{"formula": "cubic zinc sulphide", "case": "biaxially strained by +3% in the (001) plane, cell otherwise fixed", "xc": "PBE", "directionally averaged hole effective mass (harmonic mean) [m0]": 0.361, "energy relative to the unstrained structure [meV atom⁻¹]": 16.41, "average in-plane stress (tensile positive) [GPa]": 4.057, "experiment": "unstrained ZnS (zincblende, F-43m): hole mass 0.59 m_e (300 K)"}
{"formula": "Al3Cu", "sg": "I4/mmm, #139", "xc": "PET-OMAD-S (machine-learned potential)", "c44 [GPa]": 21.73, "Voigt-Reuss-Hill Poisson ratio ν_VRH": 0.361, "longitudinal sound speed in the polycrystalline material [km/s]": 5.564, "isotropic aggregate V_S [km/s]": 2.595, "elastic-constant Debye temperature T_D [K]": 354.6}